CuAl₂(P₂O₇)₂ (P2₁/c, no. 14)
functional: r2SCAN
hole mass (along b): 5.6 m_e
hole mass (along a): 7.3 m_e

Cs₂PtC₂ (P3̄m1, no. 164), Al replacing C (AlC)
functional: r2SCAN with HSE06 band edges
emission width at 300 K (hole capture at charge -1): 0.32 eV

LiMnN (P4/nmm, no. 129)
functional: r2SCAN
bulk modulus: 96 GPa

TiTa₄B₆ (Cmmm, no. 65)
functional: r2SCAN
permittivity at 633 nm (ε1): -0.88
permittivity at 633 nm (ε2): 21

BaNiGa (P-6m2)
functional: PBEsol
resistivity times mean free path, ρλ (in the basal plane): 12.83 10⁻¹⁶ Ω m²
resistivity times mean free path, ρλ (along c): 15.78 10⁻¹⁶ Ω m²

LaNb₃O₉(102̄) slab (P2₁/m, no. 11), top layer 2 O, then 2 O and LaO
functional: r2SCAN
filled surface states above valence top: 0.83 eV
tensile surface stress averaged over directions: 1.7 N/m

Sb₁₀Se₃ (R3̄m, no. 166)
functional: r2SCAN+rVV10
states at Fermi level with spin-orbit coupling: 0.07 per eV per atom

InTaO₄ (Cmmm, no. 65)
functional: r2SCAN
elastic constant (C11): 496 GPa
elastic constant (C12): 38.5 GPa
elastic constant (C13): 161 GPa
elastic constant (C22): 282 GPa
elastic constant (C23): 122 GPa
elastic constant (C33): 470 GPa

CoScVO4 (Imma)
functional: r2SCAN+U
volume: 11.3 Å³ per atom

Ba₂Ag₃Zn₄In (P4̄m2, no. 115)
functional: r2SCAN
field gradient Vzz (Ba): -1.11 ×10²¹ V/m²
field gradient's asymmetry (Ba): 0.40
quadrupole coupling size (Ba): 6.31 MHz
highest NQR line (Ba): 3.24 MHz
field gradient Vzz (In): -6.11 ×10²¹ V/m²
field gradient's asymmetry (In): 0.00

In₅GaAs₃Sb₃ (P3m1, no. 156)
functional: PET-MAD-S 1.6 (machine-learned potential)
lowest optical phonon at the zone centre (negative if imaginary): 25.15 cm⁻¹
mean lattice thermal conductivity at 300 K: 7.308 W/(m K)
lattice thermal conductivity across the c axis at 300 K: 7.689 W/(m K)
lattice thermal conductivity along the c axis at 300 K: 6.546 W/(m K)
mean lattice thermal conductivity at 300 K with a single isotope of each element: 7.333 W/(m K)

La₂Rh₂Pd (Immm, no. 71)
functional: r2SCAN
field gradient Vzz (Pd): 10.3 ×10²¹ V/m²
field gradient's asymmetry (Pd): 0.67
quadrupole coupling size (Pd): 164 MHz
highest NQR line (Pd): 45.8 MHz